Computed values

CuAsO4 (C2/c) by DFT-r2SCAN -> theoretical Eg 1.30 eV
N6NbSc5 (C2/m) by DFT-r2SCAN -> plasma energy ħω_p 4.73 eV, √⟨v_F²⟩ 6.55 ×10⁵ m/s, product of resistivity and mean free path 14.8 ×10⁻¹⁶ Ω m², minimum plasma frequency 4.58 eV, maximum plasma frequency 4.85 eV, product of resistivity and electron mean free path along the most favourable axis 14.1 ×10⁻¹⁶ Ω m²